{"compound": "La5Zn4", "space_group": "C2/m", "method": "r2SCAN", "energy above hull [meV/atom]": 67, "cohesive energy [eV/atom]": 3.07, "states at Fermi level [per eV per atom]": 0.89, "unenhanced Sommerfeld coefficient [mJ/(mol K²)]": 18.81, "density [g/cm³]": 6.11}
{"compound": "LaZnPO", "space_group": "R-3m", "method": "r2SCAN", "vibrational entropy (50 K) [J/(mol K)]": 9.2, "vibrational entropy (100 K) [J/(mol K)]": 34.0, "vibrational entropy (200 K) [J/(mol K)]": 79.6, "vibrational entropy (298 K) [J/(mol K)]": 113.6, "vibrational entropy (600 K) [J/(mol K)]": 179.2, "vibrational entropy (1000 K) [J/(mol K)]": 229.2}
{"compound": "PdPt2NiGe2", "space_group": "P3m1", "method": "PBEsol+DMFT", "electronic heat capacity coefficient γ [mJ/(mol K²)]": 5.664}
{"compound": "Ba2SrCa6", "space_group": "C2/m", "method": "r2SCAN", "energy above hull [meV/atom]": 18, "cohesive energy [eV/atom]": 2.03, "states at Fermi level [per eV per atom]": 0.79, "unenhanced Sommerfeld coefficient [mJ/(mol K²)]": 16.65, "density [g/cm³]": 2.24}